We ran r2SCAN on trigonal CdMgS₂ (P3m1, No. 156) and found that its mean Bader basin volume (Mg) is 6.1 Å³, its mean Bader basin volume (Cd) is 19.9 Å³ and its mean Bader basin volume (S) is 30.2 Å³.